With r2SCAN with the gap of HSE06, with independent particles, we obtain for Al2CS (space group I-42d) a n_max at 1550 nm of 2.45.